Simulation summary

MACE-MPA-0 (machine-learned potential) gives CoFe4Mn2Ni (R3m) a unit-cell volume (hexagonal axes, Z = 3) of 272.3 Å³.
DFT-PBEsol predicts that κ-AlCCo3 has a cell volume (Z = 1) of 49.82 Å³.